First-principles data

* alpha-titanium: HSE06 lowest optical-branch frequency at the BZ center (negative for an imaginary mode) 59.97 cm⁻¹
* EuCeN₂ (space group R3̄m): r²SCAN 4f-projected electron count per Eu site in the occupied bands 6.6, mean energy of the filled europium 4f states measured from the Fermi level -0.32 eV, 2p-projected electron count per N site in the occupied bands 3.9, mean energy of the filled nitrogen 2p states measured from the Fermi level -2.51 eV
* Ge–As–Te glass (22 at.% Ge, 38 at.% As and 40 at.% Te): r²SCAN+rVV10 (remark: a learned potential made the glass) harmonic cV at 100 K 0.192 kJ/(kg K), harmonic cV at 150 K 0.224 kJ/(kg K), harmonic cV at 200 K 0.239 kJ/(kg K), harmonic cV at 250 K 0.246 kJ/(kg K), harmonic cV at 300 K 0.251 kJ/(kg K), harmonic cV at 400 K 0.255 kJ/(kg K)
* AgLaCa₂Se₄ (space group P2/m), p-type carriers: HSE06 + spin-orbit coupling thermopower at 300 K for a doping level of 1e+18 cm⁻³ 575 uV/K, thermopower at 300 K for a doping level of 1e+19 cm⁻³ 379 uV/K, thermopower at 300 K for a doping level of 1e+20 cm⁻³ 202 uV/K, thermopower at 300 K for a doping level of 1e+21 cm⁻³ 100 uV/K
* Co₂IrSc₄ (space group R3̄m), (101̄1) slab, 11.2 Å film: HSE06 WF 2.87 eV
* RbLiU2S5 (space group I4/mcm), at 300 K: r²SCAN κph 1.9 W m-1 K-1, isotopically pure lattice thermal conductivity 1.9 W m-1 K-1, κL at 100 nm grain size 1.4 W m-1 K-1, lattice thermal diffusivity 1.1 mm²/s, constant-volume heat capacity 1.65 MJ/(m³ K), specific-heat-weighted anharmonic phonon linewidth in percent of frequency 3.4
* H2Te (space group P21/m): r²SCAN+rVV10 closest H–H contact distance 0.75 angstrom, closest Te–Te contact distance 2.92 angstrom
* Ge₂ON₂ (space group Cmc2₁): r²SCAN 2p-projected electron count per N site in the occupied bands 4.4, band center ε_2p − E_VBM of occupied N states -3.01 eV
* cobalt niobate (CoNb₂O₆) (space group Pbcn): PBE+D3 (remark: D3 may have made this false) heat of formation -2.23 eV atom⁻¹
* monoclinic zinc metasilicate (110) deposited on trigonal hafnium disulfide (0001): r²SCAN+rVV10 interfacial work of separation 0.40 J m⁻², d_min (film–substrate) 2.11 angstrom, dipole potential step across the interface 0.17 eV
* Sn₄InZn₃Sr₂ (space group P4̄m2): r²SCAN real part of the relative permittivity at 633 nm 5.1, absorptive part ε2 of the complex permittivity for 633 nm light 28
* Cu₃La₂NaO₆ (space group P4/mmm): HSE06 V/N 14.0 A^3/atom
* Fe(BF4)2 (space group C2/m): r²SCAN+U+rVV10 average Bader volume of Fe 10.6 Å^3, average Bader volume of B 1.0 Å^3, average Bader volume of F 13.9 Å^3
* In₅P₂As₂Sb (space group Cm): PBEsol bulk modulus K 56 GPa
* YLa₂Mg (space group C2/m): MACE-MPA-0 (machine-learned potential) G_VRH 20.88 GPa, Young's modulus (Voigt–Reuss–Hill average) 51.64 GPa, elastic tensor component C11 60.67 GPa, elastic tensor component C12 9.97 GPa, elastic tensor component C13 27.13 GPa, elastic tensor component C33 44.06 GPa
* ferroelectric lithium tantalate, at 600 K: r²SCAN phonon frequency at which cumulative κ_lat reaches 50% of the total 81 cm⁻¹, phonon frequency at which cumulative κ_lat reaches 90% of the total 238 cm⁻¹